| Compound | Space group | Method | E above hull [meV per atom] | Cohesive energy E_c [eV per atom] | DOS(E_F) [per eV per atom] | Unenhanced Sommerfeld coefficient γ [mJ/(mol K²)] | ρ [g cm⁻³] |
|---|---|---|---|---|---|---|---|
| Mn5Ge3 | C2/c | r²SCAN | 63 | 3.60 | 0.58 | 11.04 | 6.82 |
| Zn2Ga5Al2 | P-1 | r²SCAN | 101 | 2.60 | 0.34 | 7.20 | 5.64 |